HSE06 gives a complex of a substitutional aluminum impurity at the silicon site and an oxygen vacancy (Al<sub>Si</sub>–V<sub>O</sub>) in ZrSiO<sub>4</sub> (I4<sub>1</sub>/amd) a pair binding energy for Al<sub>Si</sub><sup>×</sup> + V<sub>O</sub><sup>••</sup> -> (Al<sub>Si</sub>–V<sub>O</sub>)<sup>••</sup> (> 0 is attractive) of 1.04 eV, a pair binding energy for Al<sub>Si</sub>′ + V<sub>O</sub><sup>••</sup> -> (Al<sub>Si</sub>–V<sub>O</sub>)<sup>•</sup> (> 0 is attractive) of 1.06 eV, a pair binding energy for Al<sub>Si</sub>′ + V<sub>O</sub><sup>•</sup> -> (Al<sub>Si</sub>–V<sub>O</sub>)<sup>×</sup> (> 0 is attractive) of 0.84 eV, a pair binding energy for Al<sub>Si</sub>′ + V<sub>O</sub><sup>×</sup> -> (Al<sub>Si</sub>–V<sub>O</sub>)′ (> 0 is attractive) of -0.18 eV and a pair binding energy for Al<sub>Si</sub>′ + V<sub>O</sub>′ -> (Al<sub>Si</sub>–V<sub>O</sub>)′′ (> 0 is attractive) of -0.57 eV.

HSE06 predicts that C on O's site next to Sn on Ga's site in beta-Ga2O3 (C2/m) (remark: C_O–Sn_Ga(+5) may not be converged; C_O(+5) may not be converged) has a pair binding energy for Fermi level at the host's own trapped hole's level (> 0 is attractive) of -1.27 eV.

PBE0 predicts that a complex of a substitutional titanium impurity at the hafnium site and an interstitial nitrogen atom (Ti<sub>Hf</sub>–N<sub>i</sub>) in monoclinic HfO<sub>2</sub> (remark: Ti_Hf–N_i(-3) can rearrange into a lower defect; Ti_Hf–N_i can rearrange into a lower defect; N_i(-3) can rearrange into a lower defect; the host may rearrange around N_i(-3); N_i can rearrange into a lower defect) has a pair binding energy for Ti<sub>Hf</sub><sup>×</sup> + N<sub>i</sub>′′′ -> (Ti<sub>Hf</sub>–N<sub>i</sub>)′′′ (> 0 is attractive) of 0.72 eV.

HSE06 predicts that a complex of a substitutional tellurium impurity and an interstitial fluorine atom (Te<sub>Si</sub>–F<sub>i</sub>) in Si has a pair binding energy for Te<sub>Si</sub><sup>••</sup> + F<sub>i</sub>′ -> (Te<sub>Si</sub>–F<sub>i</sub>)<sup>•</sup> (> 0 is attractive) of 1.50 eV and a pair binding energy for Te<sub>Si</sub><sup>•</sup> + F<sub>i</sub>′ -> (Te<sub>Si</sub>–F<sub>i</sub>)<sup>×</sup> (> 0 is attractive) of 1.11 eV.

HSE06 predicts that B on N's site next to a vacancy of N in h-BN (P63/mmc) has a pair binding energy for B<sub>N</sub><sup>×</sup> + V<sub>N</sub><sup>•</sup> -> (B<sub>N</sub>–V<sub>N</sub>)<sup>•</sup> (> 0 is attractive) of 0.82 eV and a pair binding energy for B<sub>N</sub><sup>×</sup> + V<sub>N</sub><sup>×</sup> -> (B<sub>N</sub>–V<sub>N</sub>)<sup>×</sup> (> 0 is attractive) of 2.02 eV.

HSE06 predicts that a complex of a substitutional carbon impurity at the oxygen site and a substitutional tungsten impurity at the indium site (C<sub>O</sub>–W<sub>In</sub>) in bixbyite In<sub>2</sub>O<sub>3</sub> (remark: a level of C_O–W_In may be missing) has a pair binding energy for C<sub>O</sub><sup>••</sup> + W<sub>In</sub><sup>•••</sup> + 2 e⁻ -> (C<sub>O</sub>–W<sub>In</sub>)<sup>•••</sup> (> 0 is attractive) of 1.09 eV and a pair binding energy for C<sub>O</sub><sup>••</sup> + W<sub>In</sub><sup>•••</sup> + 4 e⁻ -> (C<sub>O</sub>–W<sub>In</sub>)<sup>•</sup> (> 0 is attractive) of 2.67 eV.

PBE0 gives a complex of a substitutional strontium impurity at the hafnium site and a substitutional tantalum impurity at the hafnium site (Sr<sub>Hf</sub>–Ta<sub>Hf</sub>) in ordered Hf<sub>0.5</sub>Zr<sub>0.5</sub>O<sub>2</sub> (Pc) (alloy with ordered site occupancy) (remark: the host may rearrange around Sr_Hf–Ta_Hf(+2); the host may rearrange around Sr_Hf(+1)) a pair binding energy for Sr<sub>Hf</sub><sup>•</sup> + Ta<sub>Hf</sub><sup>•</sup> -> (Sr<sub>Hf</sub>–Ta<sub>Hf</sub>)<sup>••</sup> (> 0 is attractive) of 0.13 eV.

HSE06 predicts that a complex of a substitutional magnesium impurity at the silicon site and an oxygen vacancy (Mg<sub>Si</sub>–V<sub>O</sub>) in alpha-quartz SiO<sub>2</sub> (P3<sub>2</sub>21) has a pair binding energy for Mg<sub>Si</sub>′ + V<sub>O</sub><sup>••</sup> -> (Mg<sub>Si</sub>–V<sub>O</sub>)<sup>•</sup> (> 0 is attractive) of 4.18 eV, a pair binding energy for Mg<sub>Si</sub>′ + V<sub>O</sub><sup>×</sup> -> (Mg<sub>Si</sub>–V<sub>O</sub>)′ (> 0 is attractive) of 2.82 eV and a pair binding energy for Mg<sub>Si</sub>′′ + V<sub>O</sub><sup>×</sup> -> (Mg<sub>Si</sub>–V<sub>O</sub>)′′ (> 0 is attractive) of 0.57 eV.